Computed values

CoAuSe2 (P21/m); r2SCAN; wavelength of the reflectance dip 410 nm; reflectance at the local minimum of the reflection spectrum 35 %
Ge4 Sn2 Te7 (R-3m, no. 166); r2SCAN+rVV10; wavelength of the reflectance dip 440 nm; reflectance at the local minimum of the reflection spectrum 62 %
Al1 Au2 Sr1 Zn1 (I-4m2, no. 119); r2SCAN; wavelength of the reflectance dip 610 nm; reflectance at the local minimum of the reflection spectrum 66 %
Ge1 Te4 Th4 (C2/m, no. 12); r2SCAN+rVV10; wavelength of the reflectance dip 700 nm; reflectance at the local minimum of the reflection spectrum 19 %
NdCu2In (Fm-3m); r2SCAN; wavelength of the reflectance dip 390 nm; reflectance at the local minimum of the reflection spectrum 43 %
Au6 Mg1 Sc5 (Immm, no. 71); r2SCAN; wavelength of the reflectance dip 460 nm; reflectance at the local minimum of the reflection spectrum 30 %
Ga2 Pd1 Sc2 (P4/mbm, no. 127); r2SCAN; wavelength of the reflectance dip 680 nm; reflectance at the local minimum of the reflection spectrum 48 %
Cu4 Ni1 Sc1 (F-43m, no. 216); r2SCAN; wavelength of the reflectance dip 450 nm; reflectance at the local minimum of the reflection spectrum 44 %
Cu2 In1 Sm1 (Fm-3m, no. 225); r2SCAN; wavelength of the reflectance dip 660 nm; reflectance at the local minimum of the reflection spectrum 45 %
Zn1 Zr8 (I4/mmm, no. 139); r2SCAN; wavelength of the reflectance dip 520 nm; reflectance at the local minimum of the reflection spectrum 52 %
Ba2 N1 Ni1 Sb1 (P4/mmm, no. 123); r2SCAN+rVV10; wavelength of the reflectance dip 490 nm; reflectance at the local minimum of the reflection spectrum 31 %
La3 Se4 Y1 (Cmmm, no. 65); r2SCAN+rVV10; wavelength of the reflectance dip 400 nm; reflectance at the local minimum of the reflection spectrum 7 %
B1 Ba1 Ir2 P1 (I4mm, no. 107); r2SCAN; wavelength of the reflectance dip 490 nm; reflectance at the local minimum of the reflection spectrum 33 %
Cu2 Sn1 Y2 (Cmmm, no. 65); r2SCAN; wavelength of the reflectance dip 530 nm; reflectance at the local minimum of the reflection spectrum 43 %
B6 Co2 La1 (Immm, no. 71); r2SCAN; wavelength of the reflectance dip 420 nm; reflectance at the local minimum of the reflection spectrum 38 %
BaSrF2 (R-3m); r2SCAN; wavelength of the reflectance dip 470 nm; reflectance at the local minimum of the reflection spectrum 19 %
SrCaAgZn (Amm2); r2SCAN; wavelength of the reflectance dip 480 nm; reflectance at the local minimum of the reflection spectrum 60 %
Ca1 F1 Sb1 Se2 (P4/nmm, no. 129); r2SCAN+rVV10; wavelength of the reflectance dip 520 nm; reflectance at the local minimum of the reflection spectrum 41 %
Ca2 Cu3 Ge4 Pt1 (P-4m2, no. 115); r2SCAN; wavelength of the reflectance dip 440 nm; reflectance at the local minimum of the reflection spectrum 31 %
Mg1 Pt4 Y1 (F-43m, no. 216); r2SCAN; wavelength of the reflectance dip 600 nm; reflectance at the local minimum of the reflection spectrum 52 %
Ir2 La1 Pt1 Y2 Zn3 (Amm2, no. 38); r2SCAN; wavelength of the reflectance dip 460 nm; reflectance at the local minimum of the reflection spectrum 51 %
Pt2ZrIn (P63/mmc); r2SCAN; wavelength of the reflectance dip 660 nm; reflectance at the local minimum of the reflection spectrum 34 %
Ge1 Sb3 Ti5 (P6<sub>3</sub>/mcm, no. 193); r2SCAN; wavelength of the reflectance dip 400 nm; reflectance at the local minimum of the reflection spectrum 42 %
Ag4 In1 Zn1 (P4/mmm, no. 123); r2SCAN; wavelength of the reflectance dip 460 nm; reflectance at the local minimum of the reflection spectrum 64 %
Ga9 Hf2 Sc1 (P4/mmm, no. 123); r2SCAN; wavelength of the reflectance dip 600 nm; reflectance at the local minimum of the reflection spectrum 57 %
ordered TiGa<sub>0.5</sub>Al<sub>2.5</sub> (Pbam, no. 55); r2SCAN; wavelength of the reflectance dip 650 nm; reflectance at the local minimum of the reflection spectrum 43 %
CaCu3Al5 (Cmcm); r2SCAN; wavelength of the reflectance dip 600 nm; reflectance at the local minimum of the reflection spectrum 60 %
Ag1 Au1 Zr2 (P4mm, no. 99); r2SCAN; wavelength of the reflectance dip 700 nm; reflectance at the local minimum of the reflection spectrum 50 %
IrPdSi2 (Pmc21); r2SCAN; wavelength of the reflectance dip 540 nm; reflectance at the local minimum of the reflection spectrum 41 %
TaCr3Ga2C2 (P3m1); r2SCAN; wavelength of the reflectance dip 690 nm; reflectance at the local minimum of the reflection spectrum 47 %
Ag1 Ba1 Mg2 (Cmcm, no. 63); r2SCAN; wavelength of the reflectance dip 630 nm; reflectance at the local minimum of the reflection spectrum 55 %
Cd1 Pd2 Pr2 (P4/mbm, no. 127); r2SCAN; wavelength of the reflectance dip 460 nm; reflectance at the local minimum of the reflection spectrum 46 %